First-principles data

* calcium bismuth oxide (Ca₄Bi₆O₁₃) [Amm2]: DFT (r2SCAN) (remark: without LO-TO splitting) highest Γ-point phonon frequency 670 1/cm